Simulation summary

Compound; Symmetry; Case; Method; Result
C10H18O2; C2; -; r2SCAN+rVV10; "electron DOS effective mass 5.3 m_0; NC (300 K) 3e+20 per cm³; energy separation between the two lowest conduction bands 0.03 eV; hole effective mass mh* 19 m_0; hole density-of-states effective mass 16 m_0; effective density of states in the valence band at 300 K 1.6e+21 per cm³"
Ag6ZnSn; Amm2; -; DFT-r2SCAN; "C11 112 GPa; C12 83.2 GPa; C13 85.2 GPa; C22 104 GPa; C23 94.2 GPa; C33 106 GPa"
C12H8Cl3NO2S; P-1; -; r2SCAN+rVV10; "mean Bader effective charge QB of C 0.04 e; mean Bader effective charge QB of H 0.15 e; mean Bader effective charge QB of O -1.38 e; mean Bader effective charge QB of N -1.47 e; mean Bader effective charge QB of S 3.22 e; mean Bader effective charge QB of Cl -0.22 e"
TiPtNiZn; I-4m2; -0.75% [100] uniaxial strain; LAK; mean carrier speed at the Fermi energy 2.039 10⁵ m/s